DFT results

## C6H6O7 (P212121), at 1 GPa
r2SCAN+D3(BJ) results
longest O–X distance (X = first-shell neighbor): 1.424 Å
volume change: -4.303 %

## CaGe4O9 (C2), +0.5% equibiaxial strain in (010)
r²SCAN results
longest O–X distance (X = first-shell neighbor): 1.922 Å
perpendicular strain ε⊥ along the (010) normal: -0.475 %